Simulation summary

Formula; Symmetry; Case; Functional; Remark; Result
LiOH; P4/nmm, #129; two-dimensional structure, 2L; SevenNet-l3i5+D3(BJ) (machine-learned potential); -; cleavage energy 0.46 J/m2
LiHoS2; R-3m; -; r2SCAN+rVV10; 4f moments left out; magnetic moment 0.00 μB/atom